* Ba₆CdSn₃Nb₂O₁₈ in I4/m: r2SCAN total magnetic moment 0.00 μB per formula unit
* wurtz-kesterite CZSiS: r²SCAN+rVV10 total magnetic moment per formula unit 0.00 μB
* Cu₆InO₈ in Fm-3m: r2SCAN total magnetic moment 0.90 μB per formula unit
* Zn₃Mn₃Se₂Te₄ in P3m1: HSE06 (remark: doubtful: the run may have ended in a false, metastable or unconverged electronic or spin state; another spin order may be lower) net moment 14.98 μB/formula unit